Calculated properties

- SrCaB12 (P4/mmm): DFT-r2SCAN interband onset 2.39 eV, sunlight absorbed by an opaque piece 72 %, daylight through a 10 nm film 69 %, width of hyperbolic range 0.00 eV, mean interband ε2 from 800 to 2500 nm 0.01